Simulation summary

Q: What does HSE06 give for a vacancy–silicon defect pair (VZr–SiZr) in monoclinic ZrO2 (P21/c) (remark: the host may rearrange around Si_Zr–v_Zr(0); another spin is within 0.1 eV)?
A: The spin magnetic moment in the 0 charge state is 0 μ_B.

Q: What does r2SCAN give for CuRh3Y2Ge4 (P-4m2)?
A: The bare Drude plasma energy is 4.40 eV, the minimum principal-axis bare plasma energy ħω_p,min is 3.14 eV, the lowest-energy plasmon is 16.76 eV, the localized surface plasmon resonance quality factor −ε1/ε2 at 633 nm is 0.55, the total solar absorptance of an opaque surface is 38 % and the visible light transmittance of a 10 nm film is 42 %.

Task: estimate the r2SCAN result for Ag4MgY5 (P4/mmm).
Answer: shear modulus G 27.0 GPa, E 70.7 GPa, Poisson ratio 0.31, ρ 6.08 g/cm^3, hydrostatic bulk modulus 62.2 GPa and universal elastic anisotropy (AU) 0.67

Task: estimate the r²SCAN+rVV10 result for Cs2CN2 (Immm).
Answer: average electron effective mass 0.60 m_0

Q: What does HSE06 give for IrRh2Al3 (P4/mmm)?
A: The computed energy band gap is 0.00 eV.

Task: estimate the HSE06 + spin-orbit coupling result for AlCuGeSe4 (I-4).
Answer: undoped electrical conductivity over relaxation time along the a axis at 900 K 5e-05 ×10¹⁸ per Ω m s and conductivity-to-relaxation-time ratio (undoped, c direction, 900 K) 4.6e-05 ×10¹⁸ per Ω m s

Task: estimate the PBEsol result for lead on the titanium site (PbTi) (site 2 of 2) in In2Ti3Se6 (C2/m) (1 in 9).
Answer: DOS within ~0.4 eV of EF 0.527 states/eV per atom

Task: estimate the r²SCAN+rVV10 result for a-Si0.62Ca0.29Zr0.09O1.71 (remark: a learned potential made the glass).
Answer: isochoric specific heat capacity from harmonic phonons at 500 K 0.861 J g⁻¹ K⁻¹ and isochoric specific heat capacity from harmonic phonons at 600 K 0.907 J g⁻¹ K⁻¹